| formula | space group | case | method | remark | result |
|---|---|---|---|---|---|
| C13H14ClN5 | P-1, no. 2 | - | r²SCAN+rVV10 | - | shear elastic modulus 5.7 GPa; elastic modulus 14.8 GPa; Poisson's ratio 0.31; theoretical density 1.55 g/cm³; K 11.8 GPa; universal anisotropy factor AU 3.4 |
| PbHg2SSe2 | Cmc21, no. 36 | - | GGA-PBEsol | - | formation energy -0.21 eV/atom |
| ScAl3Ge3 | R-3 | - | r²SCAN | - | first-neighbor distance r(Al–Ge) 2.50 angstrom; first-neighbor distance r(Sc–Ge) 2.82 angstrom |
| NbAuAl | P-6m2, no. 187 | neutral Nb monovacancy (V(Nb)), 36-atom simulation cell | r²SCAN+D3(BJ)+SOC | - | density of states N(E) averaged over approximately EF ± 0.4 eV 0.540 states/eV per atom |
| Li3PmHo2Te6 | C2/m, no. 12 | - | r²SCAN+rVV10 | - | hole effective mass perpendicular to the ab plane 0.27 m_e; hole effective mass along b 1.2 m_e; hole effective mass along [100] 1.2 m_e |
| C4H8CuO6 | P-1, no. 2 | - | r²SCAN+rVV10 | - | K0 21 GPa |
| Ca2Ir3GaGe4 | P-4m2, no. 115 | - | r²SCAN | - | ε2^inter(3 eV) 9.0; ε2^inter(5 eV) 6.9 |
| VFeIrZn | F-43m, no. 216 | - | r²SCAN | - | 400–700 nm absorption cross section per volume of a sphere in water in the small-particle limit 11 μm²/μm³; 700–1350 nm absorption cross section per volume of a sphere in water in the small-particle limit 3.9 μm²/μm³ |
| ordered Hf0.5Ti0.5S2 | C2/c, no. 15 | - | SOGGA | doubtful | electron effective mass 0.60 m_e |
| Ca5GaBr5 | C2/m | - | HSE06 | - | calculated energy band gap 1.10 eV |
| Ga | R-3m | - | HSE06 | - | density of states N(E) averaged over approximately EF ± 0.2 eV 0.354 states/eV per atom |
| LuYO3 | C2, no. 5 | - | r²SCAN | - | elastic tensor component C11 256 GPa; elastic tensor component C12 117 GPa; elastic tensor component C13 96.5 GPa; elastic tensor component C22 235 GPa; elastic tensor component C23 117 GPa; elastic tensor component C33 256 GPa |
| Bi2RuFeO6 | Cm | - | r²SCAN | - | volume per atom 13.2 Å³ per atom |
| Sr2Cu3O4Cl2 | I4/mmm, no. 139 | (103) slab, half a plane of Cu termination above O2Cl | r²SCAN | - | vertical relaxation of surface copper (negative towards the centre of the slab) 0.15 angstrom |
| B-Ho2O3 | - | - | r²SCAN | - | RMS atomic displacement (Ho, a axis, 298 K) 0.072 angstrom; square root of the b-axis mean-square displacement of Ho at 298 K 0.061 angstrom; rms displacement of Ho along c at 298 K 0.068 angstrom; RMS atomic displacement (O, a axis, 298 K) 0.088 angstrom; square root of the b-axis mean-square displacement of O at 298 K 0.076 angstrom; rms displacement of O along c at 298 K 0.080 angstrom |
| SmCuTeS | Pbca | - | r²SCAN | - | principal component of the electric field gradient at the copper site 1.73 ×10²¹ V/m²; quadrupole asymmetry parameter for copper 0.77; size of the Cu NMR quadrupolar coupling CQ 9.21 MHz; highest Cu NQR frequency 5.04 MHz; principal component of the electric field gradient at the tellurium site 9.44 ×10²¹ V/m²; quadrupole asymmetry parameter for tellurium 0.57 |